DFT results

Calculations on breithauptite (NiSb) (space group P63/mmc) with PBE yield a conventional cell volume (Z = 2) of 70.17 Å³ and a volume per atom of 17.54 Å³.